Simulation summary

cryolite-type Na3CuF6 / r2SCAN+U (remark: the magnetic order is undecided) / net magnetic moment μ 0.20 μ_B/atom
rhombohedral NaScO2(10-14) deposited on tetragonal SnO2(100), fit 3 / r2SCAN+rVV10 with HSE06 band edges / valence band offset E_v(NaScO2) − E_v(SnO2) 1.27 eV / conduction band offset E_c(NaScO2) − E_c(SnO2) 4.21 eV
intermetallic Au5Co (Cmmm) / DFT (LDA) / net magnetic moment μ 0.27 μ_B/atom
CsHgAsS3 (P2_1/c) / r2SCAN+rVV10 / mean Cs Bader volume 38.6 Å³ / mean Hg Bader volume 24.0 Å³ / mean As Bader volume 19.7 Å³ / mean S Bader volume 31.0 Å³